| compound | space group | functional | result |
|---|---|---|---|
| tetragonal BCu4P | P4/mmm, #123 | SevenNet-l3i5 (machine-learned potential) | volume of the unit cell 71.34 Å³; number of atoms in the cell 6; volume per atom 11.89 Å³ |
| Cd2Zn3O5 | I-4m2 | PET-OMat-S (machine-learned potential) | volume of the unit cell 281.8 Å³; number of formula units Z 2; volume per atom 14.09 Å³ |